Computed values

Q: What does DFT (r2SCAN) give for rhombohedral GeMoO2 [R-3m]?
A: The total spin moment is 0.00 μB/formula unit.

Q: What does DFT (r2SCAN) give for monoclinic LaAs5 [P21/m]?
A: The magnetic moment per formula unit is 0.00 μB.

Q: What does DFT (r2SCAN) give for cubic PbPdTe [P213]?
A: The magnetic moment is 0.00 μB per formula unit.

Q: What does DFT (r2SCAN) give for hexagonal TiTa3Al3 [P-6m2]?
A: The magnetic moment per formula unit is 0.00 μB.